GaZnGd (P6$_3$/mmc), (11$\bar{2}$4)-oriented surface | r2SCAN | surface energy γ: 1.26 J/m^2
Os$_2$ZrSc (Fm$\bar{3}$m), (331)-oriented surface | r2SCAN | surface energy γ: 2.72 J/m^2